According to r2SCAN+rVV10, a-Al$_{0.73}$Nb$_{0.27}$O$_{1.77}$ (remark: a learned potential made the glass) has a density ρ of 3.79 g/cc.

According to r2SCAN+rVV10, EuUBr$_{6}$ [C2/c, monoclinic] has a μ$_{0M}$ of 0.090 T and a spin polarization P at the Fermi energy of 28 %.

According to r2SCAN shifted to the HSE06 gap, Li2ZrN2 [P-3m1] has an index of refraction at 589 nm for light polarized perpendicular to the c-axis of 2.79 and a refractive index at 589 nm for light polarized along c of 2.45.

According to MACE-MPA-0 (machine-learned potential), Sr$_{3}$Nb$_{2}$TiO$_{9}$ [P$\bar{3}$m1, trigonal] (remark: without LO-TO splitting) has a highest Γ-point phonon frequency of 663 cm-1.

At the DFT-r2SCAN level, Be$_{2}$B$_{2}$O$_{5}$ [Cm, monoclinic] shows a volume per atom of 7 Å³ per atom.

At the r2SCAN+rVV10 level, C$_{8}$H$_{18}$BBr$_{2}$NO$_{2}$ [P$\bar{1}$, triclinic] shows a m$_{e}$* at 12° from [011] of 4.7 m₀, an effective mass of electrons at an angle of 16° to the crystallographic a axis of 30 m₀ and a m$_{e}$* at 13° from [11$\bar{1}$] of 42 m₀.

According to DFT-PBEsol, AgAuAl$_{2}$O$_{4}$ (11$\bar{2}$0) [P$\bar{6}$m2, hexagonal] (t$_{film}$ = 4.3 Å) has a computed band gap E$_{g}$ of 0.7 eV.

At the DFT-r2SCAN level, Yb2Fe17 [P63/mmc] shows a computed band gap E$_{g}$ of 0.0 eV.

According to DFT-HSE06, Cs$_{2}$SnSiTe$_{4}$ [P2$_{1}$/c, monoclinic] has a computed minimum direct band gap of 2.01 eV.

According to DFT-r2SCAN, DyGaSn (041) [Cmcm, orthorhombic] has a work function of 3.6 eV.

According to DFT-HSE06, the Ba 3d5/2 core level of Ba3SrTi4O12 [I4mm] has a binding energy relative to the valence band maximum of 772.50 eV.

At the DFT-r2SCAN level, LiTbSe$_{2}$ [R$\bar{3}$m, rhombohedral] (remark: 4f levels left out) shows a computed band gap E$_{g}$ of 1.9 eV.

According to BEEF-vdW, neutral copper at an interstitial site ($\mathrm{Cu_{i}}$) in Ga$_{6}$Al$_{2}$N$_{5}$P$_{3}$ [Cm, monoclinic] (calculated in a cell of 32 atoms) has a D(E) averaged from about 0.4 eV below to about 0.4 eV above E$_{F}$ of 0.085 states/eV per atom.

At the DFT-r2SCAN level, MoRh$_{6}$Zn [P4/mmm, tetragonal] shows a reflectance at 450 nm of 72 %, a reflectance at 550 nm of 74 %, a reflectance at 633 nm of 71 % and a reflectance at 650 nm of 70 %.

According to r2SCAN+rVV10 and r2SCAN, CAs2O5 [P1] (remark: signs depend on the cell's orientation) has a piezoelectric constant d21 of -0.4 pC/N, a piezoelectric constant d22 of 17.1 pC/N, a piezoelectric constant d23 of -2.7 pC/N, a piezoelectric constant d24 of 10.9 pC/N, a piezoelectric constant d25 of -14.7 pC/N and a piezoelectric constant d26 of -29.0 pC/N.

According to DFT-r2SCAN, SrCa$_{2}$SnO [P4/mmm, tetragonal] has a Bader volume averaged over Sr sites of 19.0 Å³, a Bader volume averaged over Ca sites of 15.0 Å³, a Bader volume averaged over Sn sites of 54.6 Å³ and a Bader volume averaged over O sites of 16.6 Å³.

According to r2SCAN+rVV10, Rb$_{2}$La$_{2}$TiS$_{6}$ [C2/m, monoclinic] has a NN Ti–S separation of 2.48 angstrom, a NN La–S separation of 2.86 angstrom and a NN Rb–S separation of 3.29 angstrom.

At the r2SCAN+rVV10 with HSE06 band edges level, Fm$\bar{3}$m Cu(111) on Fm$\bar{3}$m Li$_{3}$Sb(111) (remark: this method failed a lab check: a barrier's change between two metals on one substrate) shows an n-type barrier height of 0.413 eV and a p-type barrier height of 0.615 eV.

According to DFT (LDA), HfSn2SSe5 [P3m1] (remark: doubtful: it includes the strain energy of another functional's geometry) has a formation energy per atom of -0.7 eV atom⁻¹.

At the DFT-r2SCAN level, MgRu$_{4}$Os$_{2}$Al$_{2}$Si$_{7}$ (10$\bar{1}$) [P$\bar{1}$, triclinic] (remark: about 0.7 eV more on a face of like energy) shows a surface IE (semilocal DFT) of 3.48 eV and a semilocal electron affinity χ = E$_{vac}$ − E$_{C}$ of 3.15 eV.

According to HISS, a (001)-oriented slab of ZrTa$_{8}$Nb$_{2}$ (thickness: approx. 7 Å, indexing: ordered cell, substitution: W for outermost Ta) has a work function of 3.9 eV.

At the r2SCAN+rVV10 level, Sn$_{3}$Si$_{2}$ [R3m, rhombohedral] (+1.6% uniaxial deformation along [11$\bar{2}$0]) shows a computed band gap E$_{g}$ of 0.0 eV.

At the r2SCAN+rVV10 level, triclinic C18H15AgN4O4 [P-1, #2] shows an elastic stiffness C24 of -1.0 GPa, an elastic stiffness C25 of 6.2 GPa, an elastic stiffness C26 of -2.4 GPa, an elastic stiffness C34 of -3.2 GPa, an elastic stiffness C35 of 5.3 GPa and an elastic stiffness C36 of -0.7 GPa.

At the DFT-r2SCAN level, CaYPd$_{5}$Ge$_{2}$ [P4/mmm, tetragonal] shows a zz component of the Ca electric-field-gradient tensor in its principal axis system of 0.51 ×10²¹ V/m², an EFG asymmetry parameter η at the Ca site of 0.00, a Ca NQCC (absolute value) of 0.505 MHz, a highest Ca NQR frequency of 0.108 MHz, a zz component of the Y electric-field-gradient tensor in its principal axis system of -3.75 ×10²¹ V/m² and an EFG asymmetry parameter η at the Y site of 0.00.